DFT results

r2SCAN meta-GGA gives T2-MgAl2C2(10-11) surface (top layer Al, then C) a calculated energy gap at the surface of 2.12 eV.

r2SCAN meta-GGA predicts that the (0001) surface plane of Bi2(SO4)3 (dibismuth trisulfate) in R-3, no. 148 (top layer BiO3, then S3O3) has a calculated energy gap at the surface of 5.05 eV.

r2SCAN meta-GGA predicts that La(CN2)F(010) surface in Cmcm, no. 63 (top layer F, then La, 2 N and 2 C) has a calculated energy gap at the surface of 3.01 eV.

r2SCAN meta-GGA gives ScTiSbO6(11-20) surface in P-31c, no. 163 (top layer 2 O, then O) a calculated energy gap at the surface of 3.19 eV.